Calculated properties

With DFT-r2SCAN, we obtain for B20 RuGe a unit cell volume (8 atoms) of 114.3 Å³.

With r2SCAN+U, we obtain for orthorhombic Ni₅MnO₄(BO₃)₂ (space group No. 26) a unit-cell volume of 333.0 Å³ and a number of formula units Z of 2.

With DFT-HSE06, we obtain for rhombohedral VMo₂N₃ (space group No. 155) a volume of the conventional unit cell (hexagonal axes) of 168.3 Å³ and a number of atoms in the cell of 18.

Calculations on orthorhombic MoCo₃Si₈ (space group No. 65) with SevenNet-0 (machine-learned potential) (remark: doubtful: it relaxed to a cell whose proportions differ from the given one's by over 8%) yield a volume of the conventional unit cell of 327.6 Å³ and a number of atoms in the cell of 24.